Calculated properties

1. LaHPo in P-6m2, Ca_La center, in the growth that favours it most: r2SCAN with HSE06 band edges (remark: further charges may be stable) formation energy at the VBM for charge state +1 0.87 eV, formation energy at the VBM for charge state -1 2.75 eV
2. Zr3Ca2O8 in C2/m, Va_O center, site 4i at 0.4 0 0.57, in the growth that favours it most: r2SCAN with HSE06 band edges (remark: further charges may be stable) formation energy at the VBM for charge state +2 -6.29 eV, formation energy at the VBM for charge state +1 -2.81 eV, formation energy at the VBM for charge state 0 1.64 eV
3. silver hexafluoroantimonate(V) in Ia-3, Sr_Ag center, in the growth that favours it most: r2SCAN with HSE06 band edges formation energy at the VBM for charge state +1 -2.41 eV, formation energy at the VBM for charge state -1 4.03 eV
4. w-aluminium nitride, Hf_Al center, in the growth that favours it most: r2SCAN with HSE06 band edges (remark: further charges may be stable) formation energy at the VBM for charge state +1 -1.77 eV, formation energy at the VBM for charge state -1 9.02 eV, formation energy at the VBM for charge state -2 14.87 eV
5. lithium hexathiohypodiphosphate in P-3m1, N_S center, site 6i at 0.44 0.56 0.75, in the growth that favours it most: r2SCAN with HSE06 band edges formation energy at the VBM for charge state +2 2.49 eV, formation energy at the VBM for charge state +1 2.53 eV, formation energy at the VBM for charge state 0 2.59 eV, formation energy at the VBM for charge state -1 3.34 eV
6. PbAs2O6 in P-31m, trigonal, Pr incorporated on the Pb sublattice, in the growth that favours it most: r2SCAN with HSE06 band edges formation energy at the VBM for charge state +1 -1.21 eV, formation energy at the VBM for charge state -1 5.46 eV
7. Bi2NdO4Br in P4/mmm, N_O center, in the growth that favours it most: r2SCAN with HSE06 band edges formation energy at the VBM for charge state +2 0.91 eV, formation energy at the VBM for charge state 0 3.40 eV, formation energy at the VBM for charge state -1 4.81 eV
8. K3SmP2O8 in P2_1/m, Va_Sm center, in the growth that favours it most: r2SCAN with HSE06 band edges (remark: further charges may be stable; By its imaginary polar vibration the perfect crystal would distort at 0 K, and these numbers are for the undistorted form) formation energy at the VBM for charge state +1 6.57 eV, formation energy at the VBM for charge state -2 7.23 eV, formation energy at the VBM for charge state -3 9.80 eV
9. alpha-GeTe in R3m, S on Te's site, in the growth that favours it most: r2SCAN+rVV10 with HSE06 band edges formation energy at the VBM for charge state 0 0.34 eV, formation energy at the VBM for charge state -1 1.45 eV, formation energy at the VBM for charge state -2 2.37 eV
10. InCd2AgSe4 in I-42m, F_Se center, in the growth that favours it most: r2SCAN+rVV10 with HSE06 band edges (remark: further charges may be stable) formation energy at the VBM for charge state +1 0.66 eV, formation energy at the VBM for charge state -1 3.01 eV
11. Zr2HfCa3N6 in C2/m, Li_Ca center, site 2a at 0 0 0, in the growth that favours it most: r2SCAN with HSE06 band edges formation energy at the VBM for charge state 0 1.76 eV, formation energy at the VBM for charge state -1 1.76 eV
12. W2Ag3Na3O6F6 in R-3, S_F center, in equilibrium with the phases into which the crystal would decompose: r2SCAN with HSE06 band edges (remark: further charges may be stable) formation energy at the VBM for charge state 0 6.36 eV, formation energy at the VBM for charge state -1 8.06 eV